Computed values

We ran r2SCAN + spin-orbit coupling on CdSn₂O₂BrCl [Cm, no. 8] and found that its r2SCAN gap with SOC is 2.37 eV.

When NaSeF₅ [Pnma, no. 62] is calculated with r2SCAN + spin-orbit coupling, the r2SCAN gap with SOC is 5.78 eV.

When CsCaP3O9 [Pnma] is calculated with r2SCAN + spin-orbit coupling, the r2SCAN gap with SOC is 6.11 eV.

When elpasolite Rb2KScF6 [Fm-3m] is calculated with r2SCAN + spin-orbit coupling, the r2SCAN gap with SOC is 7.43 eV.

We ran r2SCAN + spin-orbit coupling on rhombohedral alite (Ca₃SiO₅) and found that its r2SCAN gap with SOC is 3.82 eV.

We ran r2SCAN + spin-orbit coupling on half-Heusler HfCoAs and found that its r2SCAN gap with SOC is 1.47 eV.

We ran r2SCAN + spin-orbit coupling on NaCoS₂ [P3̄m1, no. 164] and found that its r2SCAN gap with SOC is 1.23 eV.

When C₃H₃O₃N₂Br [P2₁/m, no. 11] is calculated with r2SCAN + spin-orbit coupling, the r2SCAN gap with SOC is 3.27 eV.

When CsTlGa₂Cl₈ [R3̄, no. 148] is calculated with r2SCAN + spin-orbit coupling, the r2SCAN gap with SOC is 4.56 eV.

When gamma-SnF2 [P41212] is calculated with r2SCAN + spin-orbit coupling, the r2SCAN gap with SOC is 3.63 eV.

We ran r2SCAN + spin-orbit coupling on K4Mg2PbSn [Amm2] and found that its r2SCAN gap with SOC is 0.23 eV.

When LiSn₂IBr₄ [C2/m, no. 12] is calculated with r2SCAN + spin-orbit coupling, the r2SCAN gap with SOC is 2.43 eV.